Computed values

Imma BaPbO3(121) on R-3m KHoS2(10-14) by r2SCAN+rVV10 -> separation work 1.10 J/m², shortest distance across the interface 1.63 angstrom
Na2CaZrSi2O7F2 (space group P21/c), O vacancy, site 4e at 0.13 0.52 0.23 by r2SCAN with HSE06 band edges (remark: further charges may be stable) -> zero-phonon line energy E_ZPL for capture of an electron by the defect with charge +1 3.49 eV, E_rel (e⁻ capture at q = +1) 1.57 eV, mean phonon energy of the q → q − 1 electron-capture transition with q = +1 70 meV, lower bound on the HR factor for electron capture at charge +1 22.4, classical electron capture barrier for charge state +1 0.59 eV, luminescence peak if a centre of charge +1 captures an electron radiatively 1.92 eV
Cs2GeTeS2 (space group C2/m) by r2SCAN + spin-orbit coupling -> spin splitting of the valence band 0.00 meV, VB spin-splitting coefficient α 0.00 eV Å, spin splitting of the conduction band 0.00 meV, coefficient α of the linear-in-k spin splitting in the conduction band 0.00 eV Å
SrWO4 (space group Ia-3d), temperature: 150 by Boltzmann equation in r2SCAN+U -> average frequency-normalised phonon broadening at 150 K from r2SCAN+U Boltzmann transport calculations 2.94 %
HfNb2O7 (space group Pa-3) by PET-OMAD-S+D3(BJ) (machine-learned potential) -> wavenumber of the lowest-lying optical phonon at the Brillouin zone centre (negative if imaginary) 43.37 cm⁻¹
Au9InBi2 (space group P-1) by HSE -> calculated energy gap including spin-orbit interaction 0.00 eV
orthorhombic CsPbBr3 by r2SCAN shifted to the HSE06 gap + spin-orbit coupling -> n_a(589 nm) 2.32, refractive index along the b axis at 589 nm 2.45, refractive index at 589 nm for light polarized along c 2.27
TiPt3 (space group I4/mmm) by DFT-LDA -> electronic DOS in a window of about ±0.2 eV centered on the Fermi energy 0.595 states/eV per atom, average Fermi velocity 3.330 10⁵ m/s
YPS4 (space group I4_1/acd), O dopant on a S site (O_S), 32g site at (0.07, 0.0, 0.84), under growth conditions most favorable to the defect by r2SCAN with HSE06 band edges (remark: further charges may be stable) -> defect formation energy E^f for a mid-gap Fermi level 0.61 eV
Cs4PuBr6 (space group Cmce) by r2SCAN+U -> average QTAIM charge of Cs 0.85 e, average QTAIM charge of Pu 1.48 e, average QTAIM charge of Br -0.81 e
Cd3PBrI2 (space group Pm) by GGA-PBEsol -> wavenumber of the lowest-lying optical phonon at the Brillouin zone centre (negative if imaginary) 23.62 cm⁻¹
Y2HfPt9 (space group P4/mmm) by r²SCAN -> electric field gradient V_zz at Y 0.57 ×10²¹ V/m², η of the EFG at Y 0.00, η of the EFG at Hf 0.00